compound; symmetry; theory; result
SrTa2O6; Pnma; r2SCANh; unit-cell volume (36 atoms) 472.0 Å³
Pr2ZrS5; Pnma; r2SCAN; "cell volume 702.1 Å³; number of formula units Z 4"
Hf2TiSiGe; Cm; MACE-MPA-0 (machine-learned potential); cell volume V (20 atoms) 355.2 Å³
ZrAl2Si2; P-3m1; LAK; unit cell volume (5 atoms) 91.67 Å³
CaSi6Sr2; P6/mmm; r2SCAN; "cell volume 197.4 Å³; number of formula units Z 1"
Ge4Te5Zn; P3m1; HSEsol; cell volume V (Z = 1) 268.0 Å³
Ag2F4Fe; P4122; PBE+U; cell volume V (Z = 4) 439.3 Å³
Hg3SeTe3Zn; R3m; PET-OMat-S (machine-learned potential); "unit cell volume (hexagonal axes, 24 atoms) 804.5 Å³; volume per atom 33.52 Å³"